Simulation summary

Formula, Symmetry, System, Functional, Remark, Result
BaPt3Ge, P4mm, -, PBEsol with the coupling to phonons, -, Sommerfeld coefficient γ 2.40 mJ/(mol K²)
Cd5HgTe6, C2/m, at 2 GPa, GGA-PBE, -, volume 28.3 Å³ per atom
MnSbTe₂Br, P3m1, -, r2SCAN+rVV10, -, density-of-states mass of the electrons 0.95 mₑ; electron mass in the lightest direction 0.25 mₑ; electron mass in the heaviest direction 2.08 mₑ; electrons' distance to the next band at their edge 0.28 eV; density-of-states mass of the holes 3.31 mₑ; hole mass in the lightest direction 0.53 mₑ
NiThN2, P4/mmm, neutral N vacancy, r2SCAN meta-GGA, -, change of the net moment by a vacancy 0.00 μB
cubic antiperovskite Ca₃SbN, -, -, HSE06 hybrid DFT, -, net magnetic moment 0.00 μB per atom
manganese chromate, I4̄, -, r2SCAN+U, -, density 2.12 g/cm³
MgCdTe₂, P3m1, -, GGA-PBEsol, without LO-TO splitting, highest zone-center phonon frequency 265 cm⁻¹
InBi, P4/nmm, -, DFT-LDA, -, formation energy -0.01 eV per atom
ReC₂, P6₃/mmc, -, DFT-LDA, -, density of states within about 0.2 eV of the Fermi level 0.390 states/eV per atom
EuTaCrB₆, Imm2, -, r2SCAN meta-GGA, -, bulk modulus 202 GPa
Li₂ZnGe, P6₃/mmc, -, r2SCAN meta-GGA, -, calculated band gap 0.00 eV
Sr4PbO5, C2/m, -, r2SCAN+rVV10, -, formation energy -2.67 eV per atom
Hf4CN2, I4/mmm, -, PET-MAD-S 1.6 (machine-learned potential), -, lowest optical phonon at the zone centre (negative if imaginary) 130.7 cm⁻¹
CsPbLuF₆, Pc, -, GGA-PBE, -, net magnetic moment 0.00 μB per atom
4H-Ag, P63/mmc, -, GGA-PBE, -, density of states within about 0.2 eV of the Fermi level 0.271 states/eV per atom; mean Fermi velocity 13.66 10⁵ m/s
Cs3NiO2(O2)2, P-1, -, r2SCAN+U, the magnetic order is undecided, largest atomic moment 0.78 μB; magnetisation 0.03 T; lead of parallel spins over the best other order -1 meV per magnetic atom